{"compound": "Ba3Ti2PbO9", "space_group": "Cmmm, no. 65", "method": "WC", "cell volume (30 atoms) [Å³]": 409.7}
{"compound": "Zr3Te2S4", "space_group": "P-3m1, no. 164", "method": "r2SCAN", "cell volume (Z = 1) [Å³]": 238.6, "volume per atom [Å³]": 26.51}
{"compound": "CoV2P4O14", "space_group": "P-1, no. 2", "method": "PBE+U", "cell volume (21 atoms) [Å³]": 253.9}
{"compound": "IrPtSi2", "space_group": "P2_1/m, no. 11", "method": "MACE-MPA-0 (machine-learned potential)", "cell volume (Z = 2) [Å³]": 119.0}